Compound, Symmetry, Method, Result
triclinic Ca4MgAl2Si3O14, "P1, no. 1", r²SCAN, strongest infrared line wavenumber 831 1/cm; integrated intensity of the strongest infrared absorption band 905 km/mol; total intensity of the IR-active modes 14664 km/mol; highest infrared-active longitudinal optical mode frequency 1083 1/cm
monoclinic KAuH, "C2/m, no. 12", HSE, calculated bandgap 1.40 eV